[r2SCAN + SOC] NaTmS₂ in R3̄m, p-type carriers: maximum S²σ/τ at 300 K for abs(S) ≥ 100 μV/K = 10 ×10¹⁰ W/(m K² s)
[r2SCAN + SOC] indium(III) telluride (In₂Te₃) in I4₁md, p-type carriers: maximum power factor divided by relaxation time at 300 K = 4.2 ×10¹⁰ W/(m K² s), maximum power factor divided by relaxation time at 600 K = 13 ×10¹⁰ W/(m K² s), maximum power factor divided by relaxation time at 900 K = 21 ×10¹⁰ W/(m K² s)
[r2SCAN + SOC] 3R-molybdenum diselenide, CB electrons (remark: The undoped crystal's own electrons and holes change the coefficient by 10 μV/K or more up to 10¹⁸ per cm³ at 900 K, and the second set's often at heavier doping and lower temperature too. Those values hang on the gap, and on giving electrons and holes the same relaxation time. r2SCAN usually makes a gap too narrow. HSE06 gives these bands a gap of 1.37 eV): maximum power factor divided by relaxation time at 300 K = 30 ×10¹⁰ W/(m K² s), maximum power factor divided by relaxation time at 600 K = 73 ×10¹⁰ W/(m K² s), maximum power factor divided by relaxation time at 900 K = 100 ×10¹⁰ W/(m K² s)
[r2SCAN + SOC] Ti₃O₃N₂ in Cm, p-type carriers: maximum power factor divided by relaxation time at 300 K = 12 ×10¹⁰ W/(m K² s), maximum power factor divided by relaxation time at 600 K = 29 ×10¹⁰ W/(m K² s), maximum power factor divided by relaxation time at 900 K = 40 ×10¹⁰ W/(m K² s)
[r2SCAN + SOC] RbLaF₄ in Pnma, p-type carriers (remark: The holes are so heavy that they may hop rather than move in bands, which the calculation assumes): maximum power factor divided by relaxation time at 300 K = 6.5 ×10¹⁰ W/(m K² s), maximum power factor divided by relaxation time at 600 K = 6.0 ×10¹⁰ W/(m K² s), maximum power factor divided by relaxation time at 900 K = 5.4 ×10¹⁰ W/(m K² s)
[HSE06 + SOC] AlSb in P42/mnm, electrons: maximum S²σ/τ at 300 K for abs(S) ≥ 100 μV/K = 4.2 ×10¹⁰ W/(m K² s), maximum S²σ/τ at 600 K for abs(S) ≥ 100 μV/K = 23 ×10¹⁰ W/(m K² s)
[HSE06 + SOC] Zn₄TeSe₃ in P4̄3m, p-type carriers: maximum S²σ/τ at 600 K for abs(S) ≥ 100 μV/K = 19 ×10¹⁰ W/(m K² s)
[r2SCAN + SOC] HgP₂ in R3m, p-type carriers (remark: The undoped crystal's own electrons and holes change the coefficient by 10 μV/K or more up to 10¹⁸ per cm³ at 600 K and up to 10¹⁹ at 900 K, and the second set's often at heavier doping and lower temperature too. Those values, of which some even have their sign reversed, hang on the gap, and on giving electrons and holes the same relaxation time. r2SCAN usually makes a gap too narrow. HSE06 gives these bands a gap of 0.66 eV): maximum power factor divided by relaxation time at 300 K = 90 ×10¹⁰ W/(m K² s), maximum power factor divided by relaxation time at 600 K = 200 ×10¹⁰ W/(m K² s), maximum power factor divided by relaxation time at 900 K = 280 ×10¹⁰ W/(m K² s)
[HSE06 + SOC] B2 rubidium bromide, p-type carriers: maximum power factor divided by relaxation time at 300 K = 49 ×10¹⁰ W/(m K² s), maximum power factor divided by relaxation time at 600 K = 83 ×10¹⁰ W/(m K² s), maximum power factor divided by relaxation time at 900 K = 93 ×10¹⁰ W/(m K² s)
[HSE06 + SOC] C₇H₉N₂NaO₆ in P1̄, p-type carriers: maximum power factor divided by relaxation time at 300 K = 7.6 ×10¹⁰ W/(m K² s), maximum power factor divided by relaxation time at 600 K = 12 ×10¹⁰ W/(m K² s), maximum power factor divided by relaxation time at 900 K = 14 ×10¹⁰ W/(m K² s)
[HSE06 + SOC] K₂(HCO₃)F·H₂O in P2₁/m, CB electrons: maximum power factor divided by relaxation time at 300 K = 3.2 ×10¹⁰ W/(m K² s), maximum power factor divided by relaxation time at 600 K = 9.1 ×10¹⁰ W/(m K² s), maximum power factor divided by relaxation time at 900 K = 17 ×10¹⁰ W/(m K² s)
[r2SCAN + SOC] cesium hexafluorogermanate (Cs₂GeF₆) in Fm3̄m, CB electrons: maximum power factor divided by relaxation time at 300 K = 3.2 ×10¹⁰ W/(m K² s), maximum power factor divided by relaxation time at 600 K = 8.8 ×10¹⁰ W/(m K² s), maximum power factor divided by relaxation time at 900 K = 16 ×10¹⁰ W/(m K² s)